DFT results

We ran PBE+D3(BJ) on MoSSe [P63mc] and found that its unit cell volume is 110.3 Å³ and its number of formula units Z is 2. We ran PBEsol on the titanium niobium silicide TiNbSi4 [F222] and found that its unit cell volume (24 atoms) is 338.1 Å³ and its volume per atom is 14.09 Å³. We ran MACE-MPA-0 (machine-learned potential) on intermetallic Fe3Al4 [I4/mmm] and found that its cell volume (Z = 2) is 177.3 Å³ and its volume per atom is 12.66 Å³. When C1 Cr3 N3 Zr1 [P3m1] is calculated with PBEsol, the unit-cell volume (Z = 1) is 71.98 Å³ and the volume per atom is 8.997 Å³. We ran optB88-vdW on rutile tungsten dioxide and found that its unit cell volume is 67.68 Å³ and its number of atoms in the cell is 6. When Ba3 Ca1 Se2 Te2 [Ima2] is calculated with r2SCAN, the cell volume V is 1200 Å³ and the number of atoms in the cell is 32. When thiospinel CuIr2S4 is calculated with PET-OMAD-S (machine-learned potential), the volume of the unit cell is 935.4 Å³, the number of formula units Z is 8 and the volume per atom is 16.70 Å³. We ran r2SCAN+rVV10 on ZnGeTeO6 [P312] and found that its unit cell volume is 95.94 Å³ and its number of atoms in the cell is 9. We ran PET-OMat-S (machine-learned potential) on Ga3AsSb2 [I-4m2] and found that its unit-cell volume (12 atoms) is 334.7 Å³ and its volume per atom is 27.89 Å³. We ran N12 on Al2 Ga1 N2 Sb1 [P21] and found that its conventional cell volume (12 atoms) is 172.3 Å³ and its volume per atom is 14.36 Å³. When HfTa [Pm-3m] is calculated with HISS, the cell volume V is 40.52 Å³ and the number of formula units Z is 1. When the hafnium cobalt silicide HfCo6Si6 [P6/mmm] is calculated with PBEsol, the cell volume V (13 atoms) is 151.4 Å³ and the volume per atom is 11.64 Å³. When In2GaP2As [P3m1] is calculated with LAK, the cell volume is 155.1 Å³ and the number of atoms in the cell is 6. We ran r2SCAN+rVV10 on the yttrium scandium hafnium selenide YScHfSe5 [P21/c] and found that its conventional cell volume is 706.9 Å³ and its number of atoms in the cell is 32. When the rubidium silver vanadium oxide RbAg2VO4 [I-42m] is calculated with r2SCAN+rVV10, the cell volume (16 atoms) is 248.0 Å³. We ran PBEsol on the nickel tin germanide NiSnGe [F-43m] and found that its cell volume V (12 atoms) is 210.3 Å³. We ran PBEsol on Rh2Co3 [R-3m] and found that its cell volume V (hexagonal axes) is 179.1 Å³ and its number of formula units Z is 3. When Y3MnCo8 [R3m] is calculated with r2SCAN, the unit cell volume (hexagonal axes) is 530.6 Å³, the number of atoms in the cell is 36 and the volume per atom is 14.74 Å³. When intermetallic YZn3GaBi4 [P-3] is calculated with r2SCAN+rVV10, the volume of the unit cell (72 atoms) is 1852 Å³. We ran r2SCAN on the lithium scandium oxide Li3ScO3 [P63/mcm] and found that its conventional cell volume is 158.8 Å³, its number of atoms in the cell is 14 and its volume per atom is 11.34 Å³. When Zr2HfSiO8 [I-4] is calculated with MACE-MPA-0+D3(BJ) (machine-learned potential), the unit cell volume is 260.3 Å³ and the number of atoms in the cell is 24. When Ba1 Se2 Te1 [P4mm] is calculated with PBEsol, the cell volume V is 121.3 Å³, the number of atoms in the cell is 4 and the volume per atom is 30.32 Å³. When C3 Fe3 Hf1 Ru6 Ti2 [C2/m] is calculated with PET-OMat-S (machine-learned potential), the cell volume is 371.2 Å³ and the number of formula units Z is 2. We ran PBEsol on the hafnium titanium silicide HfTi3Si8 [Amm2] and found that its conventional cell volume is 346.5 Å³ and its number of formula units Z is 2. When chalcopyrite CuAlSe2 [I-42d] is calculated with LDA, the volume of the conventional unit cell is 330.8 Å³, the number of atoms in the cell is 16 and the volume per atom is 20.67 Å³. We ran rigid-ion Morse (force field) on ScAlO3 (scandium aluminate) [R3m] and found that its unit cell volume (hexagonal axes) is 154.4 Å³, its number of formula units Z is 3 and its volume per atom is 10.29 Å³. We ran PBEsol on the zirconium niobium nitride ZrNb3N3 [Pm-3m] and found that its unit-cell volume is 84.70 Å³ and its number of atoms in the cell is 7. We ran r2SCAN on the cadmium palladium oxide CdPd3O4 [Pm-3n] and found that its volume of the conventional unit cell is 190.9 Å³, its number of formula units Z is 2 and its volume per atom is 11.93 Å³. We ran MACE-MPA-0 (machine-learned potential) on Cs2GeCl6 (cesium hexachlorogermanate) [Fm-3m] and found that its volume of the unit cell (Z = 4) is 1205 Å³. We ran HSE06+D3 on Mg4As2Te [R-3m] and found that its unit cell volume (hexagonal axes) is 447.5 Å³ and its number of formula units Z is 3. When the calcium cobalt sulfide CaCo2S4 [Fd-3m] is calculated with LDA, the volume of the conventional unit cell (56 atoms) is 968.3 Å³ and the volume per atom is 17.29 Å³. When ordered Cd0.5Hg0.5S [Pmc21] is calculated with HSE06, the volume of the unit cell (8 atoms) is 206.6 Å³.